Simulation summary

| compound | space group | case | functional | result | experiment |
|---|---|---|---|---|---|
| Al$_{2}$ZnPd$_{4}$Ca | R$\bar{3}$m | - | DFT-r2SCAN | energy above the ground-state hull 72 meV atom⁻¹; cohesive energy 4.14 eV per atom; density of states at the Fermi energy 0.36 per eV per atom; Sommerfeld constant without mass enhancement 6.80 mJ/(mol K²); mass per unit volume 7.22 g cm⁻³ | - |
| Ni$_{2}$PdCo$_{3}$ | P$\bar{6}$m2 | - | PBEsol+DMFT | electronic specific-heat coefficient γ 157.92 mJ/(mol K²) | - |
| NiSc$_{2}$Si$_{2}$ | P4/mbm | - | DFT-r2SCAN | energy above the ground-state hull 82 meV atom⁻¹; cohesive energy 5.22 eV per atom; density of states at the Fermi energy 0.41 per eV per atom; Sommerfeld constant without mass enhancement 4.90 mJ/(mol K²); mass per unit volume 4.28 g cm⁻³ | - |
| Pd8BBi2 | C2/m | - | DFT-r2SCAN | energy above the ground-state hull 40 meV atom⁻¹; cohesive energy 4.18 eV per atom; density of states at the Fermi energy 0.38 per eV per atom; Sommerfeld constant without mass enhancement 9.8 mJ/(mol K²); mass per unit volume 11.58 g cm⁻³; formation energy with SOC -0.181 eV per atom | - |
| UInFeSe$_{3}$ | Cmcm | - | r2SCAN+rVV10 | energy above the ground-state hull 119 meV atom⁻¹; cohesive energy 4.48 eV per atom; density of states at the Fermi energy 0.48 per eV per atom; Sommerfeld constant without mass enhancement 6.84 mJ/(mol K²); mass per unit volume 6.97 g cm⁻³; formation energy with SOC -0.860 eV per atom | - |
| ScZnCsS$_{3}$ | Cmcm | - | r2SCAN+rVV10, harmonic, at constant volume | harmonic heat capacity at 298 K by r2SCAN 137.4 J/(mol K) | - |
| alpha-CaZn$_{2}$P$_{2}$O$_{8}$ | - | - | DFT-r2SCAN | phonon entropy at 50 K 18 J/(mol K); phonon entropy at 100 K 66 J/(mol K); phonon entropy at 200 K 161 J/(mol K); phonon entropy at 298 K 239 J/(mol K); phonon entropy at 600 K 417 J/(mol K); phonon entropy at 1000 K 569 J/(mol K) | - |
| CuNiMg$_{2}$ | P4/mmm | - | DFT-r2SCAN | energy above the ground-state hull 61 meV atom⁻¹; cohesive energy 3.06 eV per atom; density of states at the Fermi energy 0.37 per eV per atom; Sommerfeld constant without mass enhancement 3.52 mJ/(mol K²); mass per unit volume 4.91 g cm⁻³ | - |
| AgInW2O8 | P2/c | - | DFT-r2SCAN | phonon entropy at 50 K 26 J/(mol K); phonon entropy at 100 K 79 J/(mol K); phonon entropy at 200 K 180 J/(mol K); phonon entropy at 298 K 262 J/(mol K); phonon entropy at 600 K 439 J/(mol K); phonon entropy at 1000 K 583 J/(mol K) | - |
| chalcopyrite GaAgSe$_{2}$ | - | - | r2SCAN+rVV10 | phonon entropy at 50 K 32.0 J/(mol K); phonon entropy at 100 K 70.4 J/(mol K); phonon entropy at 200 K 126.4 J/(mol K); phonon entropy at 298 K 163.6 J/(mol K); phonon entropy at 600 K 231.6 J/(mol K); phonon entropy at 1000 K 282.0 J/(mol K) | standard entropy 159.6 J/(mol K) (298 K, EMF) |
| Y8PSe3S4 | R-3m | - | DFT-r2SCAN | energy above the ground-state hull 10 meV atom⁻¹; cohesive energy 5.64 eV per atom; density of states at the Fermi energy 0.42 per eV per atom; Sommerfeld constant without mass enhancement 16.0 mJ/(mol K²); mass per unit volume 5.13 g cm⁻³ | - |
| ordered In$_{0.5}$Al$_{0.5}$N | Pmm2 | - | PET-OMAD-S (machine-learned potential) | lowest q = 0 optical phonon frequency ν$_{opt}$ (minus sign if imaginary) 76.68 1/cm; α$_{V}$/3 (300 K) 3.011 ppm/K; Grüneisen parameter at 300 K 0.638; constant-pressure heat capacity (Cp) at 300 K 35.52 J/(mol K); entropy (298.15 K) 35.16 J/(mol K) | - |
| WTa$_{3}$ | Cm | - | DFT-r2SCAN | energy above the ground-state hull 30 meV atom⁻¹; cohesive energy 7.99 eV per atom; density of states at the Fermi energy 0.99 per eV per atom; Sommerfeld constant without mass enhancement 9.32 mJ/(mol K²); mass per unit volume 17.33 g cm⁻³; formation energy with SOC -0.032 eV per atom | - |
| Ni3Si | Pm-3m | -2% biaxial strain in the (110) plane | PBEsol+DMFT | electronic specific-heat coefficient γ 6.360 mJ/(mol K²) | - |
| Sn$_{2}$In$_{3}$Sr$_{2}$ | C2/m | - | DFT-r2SCAN | energy above the ground-state hull 97 meV atom⁻¹; cohesive energy 2.92 eV per atom; density of states at the Fermi energy 0.48 per eV per atom; Sommerfeld constant without mass enhancement 7.84 mJ/(mol K²); mass per unit volume 5.91 g cm⁻³; formation energy with SOC -0.455 eV per atom | - |
| La$_{6}$Ge$_{2}$SiSe$_{3}$ | C2/m | - | r2SCAN+rVV10 | energy above the ground-state hull 35 meV atom⁻¹; cohesive energy 5.50 eV per atom; density of states at the Fermi energy 0.16 per eV per atom; Sommerfeld constant without mass enhancement 4.4 mJ/(mol K²); mass per unit volume 5.79 g cm⁻³ | - |